Ni3Fe (space group C2/m) by DFT (PBEsol) => magnetic moment per formula unit 4.44 μB
ZnAl2Te4 (space group Pc) by r2SCAN+rVV10 => total magnetic moment 0.00 μB/formula unit
Co10NiPd (space group P3m1) by WC (remark: another spin order may be lower) => total spin moment per formula unit 17.47 μB
Ag2NiCr2Se6 (space group C2/m) by DFT (r2SCAN) => total spin moment 0.00 μB per formula unit